Calculated properties

Compound  Symmetry  Theory  Result
Hg2 O4 S1  P2/c, no. 13  HSE06  conventional cell volume (Z = 2) 247.9 Å³; volume per atom 17.71 Å³
Cu1 Fe1 O3 Se1 Sr2  P4/nmm, no. 129  r²SCAN  unit cell volume 246.6 Å³; number of atoms in the cell 16